rock salt cobalt monoxide by r²SCAN+U -> total magnetic moment 0.00 μB/formula unit
G-phase MnAl$_{12}$ by DFT (r2SCAN) -> total magnetic moment 0.00 μB/formula unit
GaMo3Te3 (P63/m) by DFT (r2SCAN) -> total magnetic moment 0.00 μB/formula unit
MgMnTe2 (P-3m1) by DFT-PBEsol (remark: not the ground state) -> total magnetic moment 4.92 μB/formula unit
YIn$_{3}$O$_{3}$ (P2$_{1}$/m) by DFT (r2SCAN) -> total magnetic moment 0.00 μB/formula unit
Hf6ZnAl (Fm-3m) by DFT (r2SCAN) -> total magnetic moment 0.00 μB/formula unit
Mn$_{3}$Ge (Pm$\bar{3}$m) by TM (remark: other calculations of this phase find no net moment) -> total magnetic moment 5.28 μB/formula unit
Sr$_{5}$GeP$_{2}$ (C2/c) by hybrid DFT (HSE06) -> total magnetic moment 0.00 μB/formula unit